First-principles data

Q: What does r2SCAN+rVV10 give for monoclinic PtSr$_{4}$I$_{4}$ in C2/m, monoclinic?
A: The g(E$_{F}$) is 0.21 per eV per atom.

Q: What does r2SCAN+rVV10 give for tetragonal CaK$_{8}$Te$_{6}$ in I$\bar{4}$2m, tetragonal?
A: The g(E$_{F}$) is 0.28 per eV per atom.

Task: estimate the DFT (r2SCAN) result for Ti8Al4CO3 in P-3m1.
Answer: g(E$_{F}$) 0.55 per eV per atom

Task: estimate the r2SCAN+rVV10 result for tetragonal Ba$_{3}$Ge$_{2}$Te$_{6}$ in I4/mmm, tetragonal.
Answer: g(E$_{F}$) 0.22 per eV per atom

Task: estimate the DFT (r2SCAN) result for orthorhombic MgY$_{3}$N in Pmmm, orthorhombic.
Answer: g(E$_{F}$) 0.61 per eV per atom

Task: estimate the DFT (r2SCAN) result for La4Mg3Fe2 in P2/m.
Answer: g(E$_{F}$) 0.82 per eV per atom

Task: estimate the DFT (r2SCAN) result for Hf5NbRh4 in P4/mmm.
Answer: g(E$_{F}$) 0.72 per eV per atom

Task: estimate the DFT (r2SCAN) result for Ba8PdPtAu2 in P2/m.
Answer: g(E$_{F}$) 0.56 per eV per atom

Task: estimate the r2SCAN+U+rVV10 result for TlBaCu2Cl6 in C2/c.
Answer: g(E$_{F}$) 0.11 per eV per atom

Q: What does DFT (r2SCAN) give for La2IrCuGe4 in Amm2?
A: The g(E$_{F}$) is 0.33 per eV per atom.

Task: estimate the DFT (r2SCAN) result for tetragonal Au$_{2}$MgY$_{2}$ in P4/mbm, tetragonal.
Answer: g(E$_{F}$) 0.95 per eV per atom

Task: estimate the DFT (r2SCAN) result for LiPtBi2 in P-3m1.
Answer: g(E$_{F}$) 0.29 per eV per atom

Q: What does DFT (r2SCAN) give for orthorhombic AuPdRhHf in Pmmm, orthorhombic?
A: The g(E$_{F}$) is 0.13 per eV per atom.

Task: estimate the DFT (r2SCAN) result for cubic AuBa$_{2}$ in Fm$\bar{3}$m, cubic.
Answer: g(E$_{F}$) 1.20 per eV per atom

Task: estimate the DFT (r2SCAN) result for trigonal AlGaCo$_{4}$La$_{2}$ in P$\bar{3}$m1, trigonal.
Answer: g(E$_{F}$) 0.57 per eV per atom

Q: What does DFT (r2SCAN) give for Co12ErB6 in R-3m?
A: The g(E$_{F}$) is 0.59 per eV per atom.

Task: estimate the DFT (r2SCAN) result for monoclinic Ga$_{3}$AuSc$_{6}$ in P2$_{1}$/m, monoclinic.
Answer: g(E$_{F}$) 0.60 per eV per atom

Q: What does DFT (r2SCAN) give for orthorhombic Al$_{3}$Cu$_{2}$Ti in Cmmm, orthorhombic?
A: The g(E$_{F}$) is 0.48 per eV per atom.

Q: What does DFT (r2SCAN) give for SnZnAu4La2 in P-3m1?
A: The g(E$_{F}$) is 0.72 per eV per atom.

Q: What does DFT (r2SCAN) give for tetragonal YSbS in P4/nmm, tetragonal?
A: The g(E$_{F}$) is 0.074 per eV per atom.

Task: estimate the DFT (r2SCAN) result for tetragonal Ru$_{2}$TaHf in P4/mmm, tetragonal.
Answer: g(E$_{F}$) 0.67 per eV per atom

Q: What does DFT (r2SCAN) give for Cu3SiSe2S2 in C2?
A: The g(E$_{F}$) is 0.75 per eV per atom.

Q: What does DFT (r2SCAN) give for triclinic Au$_{2}$Pd$_{4}$Mn in P1, triclinic?
A: The g(E$_{F}$) is 0.41 per eV per atom.

Q: What does DFT (r2SCAN) give for tetragonal AlRu$_{2}$B$_{2}$ in I4/mmm, tetragonal?
A: The g(E$_{F}$) is 0.27 per eV per atom.

Task: estimate the DFT (r2SCAN) result for tetragonal Pt$_{2}$ZrScSr in I$\bar{4}$m2, tetragonal.
Answer: g(E$_{F}$) 0.91 per eV per atom

Task: estimate the DFT (r2SCAN) result for Ni3Te2 in P21/m.
Answer: g(E$_{F}$) 0.74 per eV per atom

Q: What does DFT (r2SCAN) give for BaPd in Pnma?
A: The g(E$_{F}$) is 0.16 per eV per atom.

Q: What does DFT (r2SCAN) give for trigonal V$_{8}$Nb$_{3}$Hf in P3m1, trigonal?
A: The g(E$_{F}$) is 1.26 per eV per atom.

Q: What does DFT (r2SCAN) give for Ca6Ag2Zn in Fmmm?
A: The g(E$_{F}$) is 0.83 per eV per atom.

Task: estimate the DFT (r2SCAN) result for tetragonal Co$_{2}$CrTi$_{3}$ in P4/mmm, tetragonal.
Answer: g(E$_{F}$) 0.61 per eV per atom

Q: What does DFT (r2SCAN) give for ScZrAu4 in P4/mmm?
A: The g(E$_{F}$) is 0.31 per eV per atom.

Q: What does DFT (r2SCAN) give for Zr2MoGa in P4/mmm?
A: The g(E$_{F}$) is 0.58 per eV per atom.